Calculated properties

SrMgAsF (space group P4/nmm); r2SCAN; mean on site force constant (Sr) 84 N/m; mean on site force constant (Mg) 104 N/m; mean on site force constant (As) 106 N/m; mean on site force constant (F) 67 N/m
Ge4Lu6O17 (space group No. 13); r2SCAN; mean on site force constant (Lu) 251 N/m; mean on site force constant (Ge) 599 N/m; mean on site force constant (O) 247 N/m
BaGe3O10Y2 (space group No. 11); r2SCAN; mean on site force constant (Ba) 90 N/m; mean on site force constant (Y) 243 N/m; mean on site force constant (Ge) 588 N/m; mean on site force constant (O) 245 N/m
TiV2Se4 (space group C2/m); r2SCAN; mean on site force constant (Ti) 112 N/m; mean on site force constant (V) 125 N/m; mean on site force constant (Se) 125 N/m
NdS6Tm3 (space group No. 11); r2SCAN; mean on site force constant (Nd) 121 N/m; mean on site force constant (Tm) 140 N/m; mean on site force constant (S) 115 N/m
CuMgScSe3 (space group No. 63); r2SCAN; mean on site force constant (Cu) 74 N/m; mean on site force constant (Mg) 31 N/m; mean on site force constant (Sc) 99 N/m; mean on site force constant (Se) 100 N/m
Ir3Y5 (space group No. 130); r2SCAN; mean on site force constant (Y) 101 N/m; mean on site force constant (Ir) 92 N/m
CoMnSiTi (space group No. 216); r2SCAN; mean on site force constant (Ti) 251 N/m; mean on site force constant (Mn) 266 N/m; mean on site force constant (Co) 217 N/m; mean on site force constant (Si) 189 N/m
BaAl4O7 (space group Pnma); r2SCAN; mean on site force constant (Ba) 50 N/m; mean on site force constant (Al) 478 N/m; mean on site force constant (O) 295 N/m
ilmenite-type CoO3Ti; r2SCAN+U; mean on site force constant (Co) 164 N/m; mean on site force constant (Ti) 367 N/m; mean on site force constant (O) 205 N/m
LiGaGe-type LiSbZn; r2SCAN; mean on site force constant (Li) 18 N/m; mean on site force constant (Zn) 80 N/m; mean on site force constant (Sb) 112 N/m
O6SbScTi (space group No. 163); r2SCAN; mean on site force constant (Sc) 178 N/m; mean on site force constant (Ti) 327 N/m; mean on site force constant (Sb) 590 N/m; mean on site force constant (O) 220 N/m
ZnAl2O4 spinel (space group Fd-3m); r2SCAN; mean on site force constant (Zn) 204 N/m; mean on site force constant (Al) 335 N/m; mean on site force constant (O) 282 N/m
Ge2Ir2Pr (space group No. 129); r2SCAN; mean on site force constant (Pr) 94 N/m; mean on site force constant (Ir) 188 N/m; mean on site force constant (Ge) 174 N/m
SrLaCoO4 (space group I4mm); r2SCAN+U; mean on site force constant (Sr) 139 N/m; mean on site force constant (La) 202 N/m; mean on site force constant (Co) 410 N/m; mean on site force constant (O) 166 N/m
monoclinic O3V2; r2SCAN+U; mean on site force constant (V) 289 N/m; mean on site force constant (O) 213 N/m
stibnite S3Sb2 (space group No. 62); r2SCAN+rVV10; mean on site force constant (Sb) 113 N/m; mean on site force constant (S) 97 N/m
SrAl2H2 (space group P-3m1); r2SCAN; mean on site force constant (Sr) 54 N/m; mean on site force constant (Al) 140 N/m; mean on site force constant (H) 60 N/m
MgNiTb (space group No. 63); r2SCAN; mean on site force constant (Tb) 94 N/m; mean on site force constant (Mg) 49 N/m; mean on site force constant (Ni) 68 N/m
FK5La4O16Si4 (space group No. 82); r2SCAN; mean on site force constant (K) 58 N/m; mean on site force constant (La) 192 N/m; mean on site force constant (Si) 733 N/m; mean on site force constant (O) 250 N/m; mean on site force constant (F) 52 N/m
corundum-type Mg4O9Ta2; r2SCAN; mean on site force constant (Mg) 163 N/m; mean on site force constant (Ta) 597 N/m; mean on site force constant (O) 236 N/m
Li5ReN4 (space group Pmmn); r2SCAN; mean on site force constant (Li) 72 N/m; mean on site force constant (Re) 982 N/m; mean on site force constant (N) 282 N/m
Na (space group No. 229); r2SCAN; mean on site force constant (Na) 12 N/m
AlMn3Te6 (space group No. 6); r2SCAN+rVV10; mean on site force constant (Mn) 86 N/m; mean on site force constant (Al) 134 N/m; mean on site force constant (Te) 82 N/m